1. ZrMnSi2 (Immm): r²SCAN interband ε2 (0.5 eV) 60, interband ε2 (0.75 eV) 48, interband ε2 (1 eV) 36, interband ε2 (1.25 eV) 31, interband ε2 (1.5 eV) 25, interband ε2 (2 eV) 19
2. Ca6Ga2N (Fm-3m): r²SCAN interband ε2 (3 eV) 9.6, interband ε2 (5 eV) 4.7
3. 1T-TaS2 (P-3m1): r²SCAN+rVV10 interband ε2 (3 eV) 3.1, interband ε2 (5 eV) 5.8
4. Cu3Si (Fm-3m): r²SCAN interband ε2 (0.5 eV) 12, interband ε2 (0.75 eV) 2.9, interband ε2 (1 eV) 1.4, interband ε2 (1.25 eV) 0.92, interband ε2 (1.5 eV) 0.67, interband ε2 (2 eV) 12
5. Ca4AuInN2 (Amm2): r²SCAN interband ε2 (3 eV) 6.9, interband ε2 (5 eV) 3.8
6. BaGaSn2 (P21/m): r²SCAN interband ε2 (3 eV) 18, interband ε2 (5 eV) 5.4
7. TaCuAl (Amm2): r²SCAN interband ε2 (0.5 eV) 69, interband ε2 (0.75 eV) 51, interband ε2 (1 eV) 49, interband ε2 (1.25 eV) 45, interband ε2 (1.5 eV) 31, interband ε2 (2 eV) 20
8. ScPt2Zn2 (P21/m): r²SCAN interband ε2 (3 eV) 13, interband ε2 (5 eV) 10
9. Ta8Au (I4/mmm): r²SCAN interband ε2 (3 eV) 14, interband ε2 (5 eV) 14
10. ZrRuAu2 (P4/mmm): r²SCAN interband ε2 (3 eV) 20, interband ε2 (5 eV) 7.5
11. SrRhBi (Pnma): r²SCAN+rVV10 interband ε2 (3 eV) 10, interband ε2 (5 eV) 7.0
12. Cu3Au4 (C2/m): r²SCAN interband ε2 (0.5 eV) 42, interband ε2 (0.75 eV) 24, interband ε2 (1 eV) 8.8, interband ε2 (1.25 eV) 4.0, interband ε2 (1.5 eV) 2.7, interband ε2 (2 eV) 7.5
13. Y2Sc3Ru2 (C2/m): r²SCAN interband ε2 (0.5 eV) 62, interband ε2 (0.75 eV) 44, interband ε2 (1 eV) 33, interband ε2 (1.25 eV) 26, interband ε2 (1.5 eV) 22, interband ε2 (2 eV) 21
14. YIr3P (I4mm): r²SCAN interband ε2 (3 eV) 15, interband ε2 (5 eV) 8.0
15. HfZr3Cu2 (P4mm): r²SCAN interband ε2 (0.5 eV) 59, interband ε2 (0.75 eV) 49, interband ε2 (1 eV) 39, interband ε2 (1.25 eV) 34, interband ε2 (1.5 eV) 31, interband ε2 (2 eV) 21
16. Ca2Pd4As3P (P-4m2): r²SCAN interband ε2 (0.5 eV) 60, interband ε2 (0.75 eV) 54, interband ε2 (1 eV) 36, interband ε2 (1.25 eV) 31, interband ε2 (1.5 eV) 22, interband ε2 (2 eV) 8.6